amorphous (SrO)0.471(Al2O3)0.176(SiO2)0.353
functional: r²SCAN+rVV10
remark: a learned potential made the glass; this method failed its lab check; its conductivities tend to be low
Allen-Feldman thermal conductivity at 300 K: 0.662 W/(m K)
thermal diffusivity at 300 K: 0.334 mm²/s

Cu2MnP2O8 [P1, No. 1]
functional: r²SCAN+U
Neel temperature: 43 K
mean field temperature: 81 K
Curie Weiss temperature: -60 K
magnon bandwidth: 49 meV
fastest magnon speed: 3.3 km/s
slowest magnon speed: 0.88 km/s

ordered Mg0.25Hg0.75S [P-43m, No. 215], indium atom occupying a magnesium lattice site, 1 in 4
functional: PBEsol+D3(BJ)
remark: doubtful: it includes the strain energy of another functional's geometry
substitution energy: 1.88 eV

Y2Ba2O5 [P4/mmm, No. 123]
functional: DFT-r2SCAN
mean Bader basin volume (Ba): 25.2 Å³
mean Bader basin volume (Y): 13.7 Å³
mean Bader basin volume (O): 16.9 Å³

kesterite SnCdAg2S4
functional: r²SCAN+rVV10
volume: 24.2 Å³/atom

AuCsTe [Pmma, No. 51]
functional: GW (G0W0 from r²SCAN)
quasiparticle weight at valence top: 0.77
quasiparticle weight at conduction bottom: 0.81
calculated band gap with spin-orbit coupling: 2.27 eV
calculated least direct gap with spin-orbit coupling: 2.27 eV

Al2PAs [R3m]
functional: PET-OMAD-S (machine-learned potential)
formation energy: -0.49 eV/atom

PbCs2O2 [P-1, No. 2]
functional: PBE0
calculated widest gap near the Fermi level: 3.390 eV
calculated gap between filled and empty levels: 3.390 eV

lanarkite-type dilead molybdate
functional: DFT-r2SCAN
rms displacement along one axis at 0 K (Pb): 0.037 Å
rms displacement along one axis at 0 K (Mo): 0.040 Å
rms displacement along one axis at 0 K (O): 0.073 Å

Rb2NbPdS4 [Fddd]
functional: r²SCAN+rVV10
hole mass (along a): 2.5 m_e
hole mass (along c): 2.7 m_e
hole mass (along b): 6.6 m_e

Zr3SSe3Te2 [P3m1, No. 156], +1.2% biaxial strain in the (0001) plane
functional: vdW-DF-cx
density of states within about 0.2 eV of the Fermi level: 0.241 states/eV per atom
energy relative to the unstrained cell: 2.095 meV/atom
mean in-plane stress, positive in tension: 1.264 GPa

Mg2Si3O8(110) surface [C2/m, No. 12], 9.4 Å film
functional: DFT-r2SCAN
surface energy: 1.36 J/m2

calcium bismuth tantalate (CaBi2Ta2O9) [Cmc21, No. 36], electron carriers
functional: r²SCAN + spin-orbit coupling
highest power factor over relaxation time (300 K): 6.6 ×10¹⁰ W/(m K² s)
highest power factor over relaxation time (600 K): 20 ×10¹⁰ W/(m K² s)
highest power factor over relaxation time (900 K): 33 ×10¹⁰ W/(m K² s)

ZrNiCuAl [P-3m1]
functional: PET-OMat-S (machine-learned potential)
elastic constant C44: 58.56 GPa
Poisson's ratio (Hill average): 0.298
longitudinal speed of sound in a polycrystal: 5.700 km/s
transverse speed of sound in a polycrystal: 3.057 km/s
elastic Debye temperature: 411.5 K

Pb3Ca2O8 [C2/m, No. 12]
functional: SevenNet-0 (machine-learned potential)
volume: 15.9 Å³/atom

Pnma Sr2Si(100) on C2/c ZnSiO3(100)
functional: r²SCAN+rVV10 with HSE06 band edges
valence offset (film less substrate): 4.34 eV
conduction offset (film less substrate): -0.42 eV

Ti2HfGe [Cmcm, No. 63]
functional: DFT-PBEsol
volume: 17.1 Å³/atom

SnSi6C [Pm, No. 6], -1.5% biaxial strain in the (100) plane
functional: PET-OMat-S (machine-learned potential)
volume: 18.3 Å³/atom

Pt2As [C2/m, No. 12]
functional: DFT-r2SCAN
field gradient Vzz (As): -3.39 ×10²¹ V/m²
field gradient's asymmetry (As): 0.75
quadrupole coupling size (As): 25.5 MHz
highest NQR line (As): 13.9 MHz

Zn3Sc(221) surface [Pm-3m, No. 221]
functional: DFT-r2SCAN
surface energy: 1.14 J/m2

potassium calcium carbonate fluoride (KCa(CO3)F) [P-6m2, No. 187]
functional: DFT-r2SCAN
magnetic moment: 0.00 μB/atom

La2GaAl2Si [P-6m2]
functional: DFT-r2SCAN
interband ε2 (0.5 eV): 3.0
interband ε2 (0.75 eV): 6.0
interband ε2 (1 eV): 18
interband ε2 (1.25 eV): 25
interband ε2 (1.5 eV): 26
interband ε2 (2 eV): 17

CsRbSrSe2O8 [R3m]
functional: DFT-PBEsol
volume: 16.9 Å³/atom

C18H30O2 [P-1, No. 2]
functional: r²SCAN+rVV10
hole mass (at 4° from [1−10]): 1.9 m_e
hole mass (at 5° from [110]): 3.3 m_e

TlNp2F8 [C2/m]
functional: r²SCAN+U
electrons per atom (filled shells, Np 5f): 3.8
band centre from the Fermi level (filled shells, Np 5f): -1.40 eV
electrons per atom (filled shells, F 2p): 5.5
band centre from the Fermi level (filled shells, F 2p): -5.46 eV

Sc3Si5 contact on InAs(001)
functional: DFT-r2SCAN
interface energy: 0.13 J/m²

Rh3Ge2 [P-3m1]
functional: DFT-r2SCAN
mean Bader charge (Rh): -0.34 e
mean Bader charge (Ge): 0.52 e

TiTe2 contact to monolayer SnSe2
functional: r²SCAN+rVV10
unrelaxed work of separation: 0.301 J/m²
spacing: 3.264 Å
work function of the contact: 5.032 eV
change of vacuum level on adding the sheet: 0.261 eV

In3TlNa4O8 [R-3m, No. 166], at 300 K
functional: DFT-r2SCAN
lattice thermal conductivity (a): 7.1 W/(m K)
lattice thermal conductivity (b): 7.1 W/(m K)
lattice thermal conductivity (c): 3.7 W/(m K)

niobium oxytrichloride (NbOCl3) [P42/mnm, No. 136]
functional: r²SCAN+rVV10
distance to the next valence band: 0.00 eV

NbTa2C3 [Immm, No. 71]
functional: DFT-r2SCAN
field gradient Vzz (Ta): 1.61 ×10²¹ V/m²
field gradient's asymmetry (Ta): 0.12
quadrupole coupling size (Ta): 123 MHz
highest NQR line (Ta): 26.3 MHz
field gradient Vzz (Nb): -1.49 ×10²¹ V/m²
field gradient's asymmetry (Nb): 0.14

ScNiC [P42/mmc]
functional: DFT-r2SCAN
plasma frequency: 3.68 eV
rms Fermi velocity: 4.03 ×10⁵ m/s
resistivity times mean free path: 15.6 ×10⁻¹⁶ Ω m²
lowest plasma frequency: 0.84 eV
highest plasma frequency: 4.47 eV
resistivity times mean free path along best axis: 10.7 ×10⁻¹⁶ Ω m²